Calculated properties

* GaCa3As3 [Cmce]: r2SCAN+rVV10 E_above_hull 19 meV/atom, atomization energy per atom 3.88 eV atom⁻¹, ρ 3.96 g/cc [experimental value: GaCa3As3 (orthorhombic, Pnma): density 4.02 g/cm³ (calculated from X-ray cell)]